| Crystal | Symmetry | Method | Result |
|---|---|---|---|
| Zr4RuPd | P4/mcc, No. 124 | DFT-r2SCAN | volume of the unit cell (Z = 2) 242.8 Å³ |
| ZnO | P63mc | DFT-PBEsol | volume of the unit cell (20 atoms) 235.3 Å³ |
| WMoAl2 | Pm | DFT-PBEsol | volume of the unit cell 59.88 Å³; number of formula units Z 1 |
| yttrium oxide bromide (YOBr) | C2/m, No. 12 | DFT-r2SCAN | volume of the unit cell (24 atoms) 535.9 Å³ |
| FeGa | Pm-3m, No. 221 | DFT-PBEsol | volume of the unit cell 23.28 Å³; number of formula units Z 1 |
| AlB2N3 | Cm | r2SCAN+rVV10 | volume of the unit cell 218.7 Å³; number of atoms in the cell 24 |
| LiYS2 | R-3m | WC | volume of the unit cell (hexagonal axes) 237.4 Å³; number of formula units Z 3; volume per atom 19.78 Å³ |
| CaLaPt4 | Immm, No. 71 | DFT-r2SCAN | volume of the unit cell 267.2 Å³; number of atoms in the cell 12 |